Calculated properties

| Compound | Space group | Case | Functional | Remark | Result | experiment |
|---|---|---|---|---|---|---|
| Li₂H₄O₂BrI | Pmm2, No. 25 | uniaxial strain ∥ [001]: +0.5% | DFT (LDA) | - | lowest q = 0 optical phonon frequency ν_opt (minus sign if imaginary) 49.90 1/cm; average high-frequency dielectric constant 3.410; isotropically averaged refractive index n(λ → ∞) 1.847 | - |
| BeSe | P3̄m1, No. 164 | - | r2SCAN+rVV10 | - | formation energy relative to the convex hull 110 meV atom⁻¹; cohesion energy 4.13 eV/atom; calculated density 3.96 g/cc | BeSe (F-43m): cohesive energy 725 kJ/mol, or 3.76 eV per atom (heats of formation); BeSe (sphalerite, F-43m): density 4.315 g/cm³ |
| PdSrP₆ | C2/m, No. 12 | - | DFT-r2SCAN | - | bulk modulus K 47 GPa | - |
| Y₂C | P3̄m1, No. 164 | - | r2SCAN+rVV10 | - | N(EF) 0.59 per eV per atom | - |
| TiCs₂Br₄Cl₂ | C2/m, No. 12 | - | r2SCAN+rVV10 | - | absolute value of eQV_zz/h at the titanium nucleus 13.7 MHz; highest NQR transition frequency for Ti 2.94 MHz; electric field gradient Vzz at Br 20.2 ×10²¹ V/m²; ηQ(Br) 0.15; absolute value of eQV_zz/h at the bromine nucleus 151 MHz; highest NQR transition frequency for Br 75.7 MHz | - |
| In₅NiY₃ | P6̄2m, No. 189 | - | DFT-r2SCAN | - | average atomic basin volume of yttrium from Bader analysis 17.5 Å3; average atomic basin volume of nickel from Bader analysis 19.4 Å3; average atomic basin volume of indium from Bader analysis 27.9 Å3 | - |
| ReLiO₃ | Pccn, No. 56 | - | DFT-r2SCAN | - | net spin moment 0.00 μB/atom | - |
| InZnRh₂ | P4/mmm, No. 123 | (110) biaxial strain, ε∥ = +2%, ε⊥ = 0 | HISS | - | density of states within about 0.2 eV of the Fermi energy 0.252 states/eV per atom; Fermi-surface average of vF 8.187 10⁵ m/s; elastic strain energy 15.33 meV atom⁻¹; ⟨σ∥⟩ (tension positive) 7.889 GPa | - |
| Ni₂Se | Cmcm, No. 63 | uniaxial strain ∥ [001]: -1% | DFT-r2SCAN | - | density of states within about 0.2 eV of the Fermi energy 1.037 states/eV per atom | - |
| Zn₅Y₆Si | Cmmm, No. 65 | - | DFT-r2SCAN | - | computed bandgap energy 0.00 eV | - |
| WTaS₄ | Pm, No. 6 | - | r2SCAN+rVV10 | - | E_exf per unit area 24.4 meV/Å² | - |
| AuGdKSe₃ | Cmcm, No. 63 | - | r2SCAN+rVV10 | - | electric field gradient Vzz at K 0.06 ×10²¹ V/m²; ηQ(K) 0.79; absolute value of eQV_zz/h at the potassium nucleus 0.083 MHz; highest NQR transition frequency for K 0.045 MHz; electric field gradient Vzz at Gd 5.70 ×10²¹ V/m²; ηQ(Gd) 0.43 | - |
| Hf₇As₄ | C2/m, No. 12 | - | DFT-r2SCAN | - | magnetic polarization J 0.031 T; electron spin polarisation at εF 1 % | - |
| Li2ScOsO6 | P21/c | - | DFT-r2SCAN | - | magnetic polarization J 0.11 T; electron spin polarisation at εF 79 % | - |
| In5AlAs4Sb2 | P3m1 | Zn substituting for In (site 2 of 5), 1 in 15 | DFT (LDA) | doubtful: it includes the strain energy of another functional's geometry | energy of substitution 0.39 eV | - |
| zinc blende BeS | - | point defect Cu_Be | DFT-HSE06 | further charges may be stable | transition level ε(0/-) measured from the VBM 1.51 eV; transition level ε(0/-) measured down from the CBM 2.58 eV | - |